Computed values

compound	symmetry	theory	result
NaInSe₂	I4/mcm, tetragonal	DFT-LDA	unit-cell volume 376.3 Å³; number of atoms in the cell 16
Th₁₀Pt₈Sn₅	Fmm2, orthorhombic	r²SCAN	conventional cell volume 4613 Å³; number of atoms in the cell 184; volume per atom 25.07 Å³
W3Mo4	I4/mmm	r²SCAN	cell volume 220.8 Å³; number of formula units Z 2; volume per atom 15.77 Å³
TeSe₆Cl₂	C2/c, monoclinic	r²SCAN+rVV10	unit cell volume (36 atoms) 1268 Å³
Ga₃Al₃N₅P	P3m1, trigonal	PET-OMat-S (machine-learned potential)	conventional cell volume (Z = 1) 148.6 Å³
Ir₅Pd	Cmmm, orthorhombic	r²SCAN	cell volume 171.6 Å³; number of formula units Z 2
LaCuS₂	P3m1, trigonal	GGA-PBEsol	cell volume V (Z = 1) 87.08 Å³
Ti₂Ru₂CoCuAl₂	I4̄, tetragonal	MACE-MPA-0 (machine-learned potential)	unit cell volume 436.6 Å³; number of atoms in the cell 32; volume per atom 13.64 Å³
Ti₅Ga₃Al	P6₃/mcm, hexagonal	r²SCAN	unit-cell volume (Z = 2) 286.6 Å³
CaZn	Cmcm, orthorhombic	r²SCAN	volume of the conventional unit cell 209.5 Å³; number of formula units Z 4
MgScIrNi	F4̄3m, cubic	GGA-PBEsol	volume of the conventional unit cell (Z = 4) 239.6 Å³
Ga₂Al₃PBi₄	R3m, rhombohedral	HSE	unit cell volume (hexagonal axes) 883.6 Å³; number of atoms in the cell 30; volume per atom 29.45 Å³
B2 LaAg	-	r²SCAN	conventional cell volume 55.58 Å³; number of atoms in the cell 2; volume per atom 27.79 Å³
Sc₅Mg₁₂Al	P31m, trigonal	r²SCAN	conventional cell volume 410.8 Å³; number of formula units Z 1
AgBiO2	R-3m	r²SCAN+D4	unit-cell volume (hexagonal axes, Z = 3) 218.3 Å³; volume per atom 18.20 Å³
K₃NbO₄	P1̄, triclinic	r²SCAN+rVV10	unit cell volume (Z = 2) 253.6 Å³; volume per atom 15.85 Å³
Co₄InGa	P6̄m2, hexagonal	MACE-MPA-0 (machine-learned potential)	unit cell volume 78.09 Å³; number of formula units Z 1
Sr₂AlInBi₄	Pmma, orthorhombic	r²SCAN	conventional cell volume (16 atoms) 489.1 Å³; volume per atom 30.57 Å³
PdPt3As8	R-3	PET-OMAD-S (machine-learned potential)	unit cell volume (hexagonal axes, 36 atoms) 645.3 Å³; volume per atom 17.93 Å³
CaFe2Al3	P4/mmm	SevenNet-0 (machine-learned potential)	conventional cell volume 92.51 Å³; number of formula units Z 1
Zr₂Sn	P6₃/mmc, hexagonal	r²SCAN	unit cell volume (6 atoms) 132.5 Å³; volume per atom 22.09 Å³
TaNb2Mn3Co3Ga3	Imm2	r²SCAN	volume of the conventional unit cell (Z = 2) 308.0 Å³
NaCl-type ZnTe	-	r²SCAN	unit-cell volume 188.0 Å³; number of formula units Z 4
SrCaSn₂O₆	I4̄2m, tetragonal	SevenNet-l3i5 (machine-learned potential)	cell volume V 267.5 Å³; number of formula units Z 2